First-principles data

SbRh3 (Pm-3m) / PBEsol+DMFT / electronic heat capacity coefficient γ: 4.488 mJ/(mol K²)
S2 Se4 Ti2 V1 (P3m1, no. 156), in the Nb₂VS₂Se₄ lattice / PBEsol+DMFT / electronic heat capacity coefficient γ: 18.792 mJ/(mol K²)